Calculated properties

compound & symmetry & functional & principal component of the electric field gradient at the antimony nucleus [10²¹ V/m²] & asymmetry parameter of the electric field gradient at the antimony site & highest nuclear quadrupole resonance frequency of ¹²¹Sb [MHz] \\
\hline
YAcSb2Te2 & P4mm & r2SCAN+rVV10 & -45.75 & 0.00 & 180.2 \\